{"formula": "MnRhGe", "sg": "Ima2", "case": "(101) slab, terminated by RhGe over MnRh and, on the other side, terminated by 2 Ge over Mn", "xc": "r2SCAN", "mean surface energy [J/m²]": 1.45, "mean tensile surface stress averaged over directions [N/m]": 1.6}
{"formula": "LaNiIn4", "sg": "Cmcm", "case": "(010) slab, terminated by 2 In over In and, on the other side, terminated by In over La", "xc": "r2SCAN", "mean surface energy [J/m²]": 0.92, "mean tensile surface stress averaged over directions [N/m]": 0.8}
{"formula": "RbH2I3O9", "sg": "P1", "case": "(001) slab, terminated by O (out of HO2) over H and, on the other side, terminated by HO (out of HO2) over O", "xc": "r2SCAN", "mean surface energy [J/m²]": 0.26, "empty surface states below conduction bottom [eV]": 0.14, "mean tensile surface stress averaged over directions [N/m]": 0.1}
{"formula": "AgCu3In4Te8", "sg": "P1", "case": "(102) slab, terminated by 2 Te over AgCuIn2 and, on the other side, terminated by Te over Cu2In2Te2", "xc": "r2SCAN+rVV10", "mean surface energy [J/m²]": 0.45, "mean tensile surface stress averaged over directions [N/m]": 0.4}
{"formula": "Bi4As3S", "sg": "Pm", "case": "(001) slab, terminated by Bi over 2 As and, on the other side, terminated by Bi over AsS", "xc": "r2SCAN+rVV10", "mean surface energy [J/m²]": 0.52, "mean tensile surface stress averaged over directions [N/m]": 1.1}
{"formula": "ordered Ta0.5Nb2.5Sb", "sg": "P-4m2", "case": "(101) slab, terminated by TaNb over 2 Nb and, on the other side, terminated by 2 Sb over 2 Nb", "xc": "r2SCAN", "mean surface energy [J/m²]": 2.09, "mean tensile surface stress averaged over directions [N/m]": 2.8}
{"formula": "BeCdSn2As4", "sg": "I-42m", "case": "(001) slab, terminated by half a plane of BeCd over 2 As", "xc": "r2SCAN+rVV10", "mean surface energy [J/m²]": 0.86, "mean tensile surface stress averaged over directions [N/m]": 0.7}
{"formula": "Cu3GaAl2Se6", "sg": "C2", "case": "(11-2) slab, terminated by 3 Cu over 3 Se, 3 Cu, 3 Se and Ga2Al and, on the other side, terminated by 3 Se over 3 Al, 3 Se and Ga2Al", "xc": "r2SCAN", "mean surface energy [J/m²]": 0.49, "mean tensile surface stress averaged over directions [N/m]": 0.0}
{"formula": "UIrSi3", "sg": "I4mm", "case": "(001) surface, ending in U over Si and, on the other side, ending in Ir over 2 Si", "xc": "r2SCAN", "mean surface energy [J/m²]": 1.88, "mean tensile surface stress averaged over directions [N/m]": 0.7}
{"formula": "Fe11O12", "sg": "P-1", "case": "(010) slab, terminated by Fe3O4 over Fe4O3 and, on the other side, terminated by Fe4O3 over O", "xc": "r2SCAN+U", "mean surface energy [J/m²]": 0.81, "mean tensile surface stress averaged over directions [N/m]": 2.5}
{"formula": "MnIr5Al4", "sg": "P4/mmm", "case": "(001) slab, terminated by Ir over Al and, on the other side, terminated by Mn over Ir", "xc": "r2SCAN", "mean surface energy [J/m²]": 2.50, "mean tensile surface stress averaged over directions [N/m]": 2.5}
{"formula": "Hf3TaN", "sg": "Pm-3m", "case": "(110) slab, terminated by HfTaN over 2 Hf and, on the other side, terminated by 2 Hf over HfTaN", "xc": "r2SCAN", "mean surface energy [J/m²]": 2.67, "mean tensile surface stress averaged over directions [N/m]": 1.7}
{"formula": "α-ZrSb2", "case": "(010) slab, terminated by Sb over Sb and Zr and, on the other side, terminated by Sb over Sb and 2 Zr", "xc": "r2SCAN", "mean surface energy [J/m²]": 0.91, "mean tensile surface stress averaged over directions [N/m]": 1.4}
{"formula": "Ru5Pt", "sg": "P-62m", "case": "(0001) slab, terminated by 3 Ru over Ru2Pt and, on the other side, terminated by Ru2Pt over 3 Ru", "xc": "r2SCAN", "mean surface energy [J/m²]": 2.67, "mean tensile surface stress averaged over directions [N/m]": 4.3}
{"formula": "Ca2Pd3GaSi4", "sg": "P-4m2", "case": "(001) slab, terminated by Pd over 2 Si and, on the other side, terminated by Ca over Si", "xc": "r2SCAN", "mean surface energy [J/m²]": 1.34, "mean tensile surface stress averaged over directions [N/m]": 1.4}
{"formula": "DyMgIn", "sg": "P-62m", "case": "(10-10) slab, terminated by In over Dy and, on the other side, terminated by Mg over DyMgIn", "xc": "r2SCAN", "mean surface energy [J/m²]": 1.21, "mean tensile surface stress averaged over directions [N/m]": 0.7}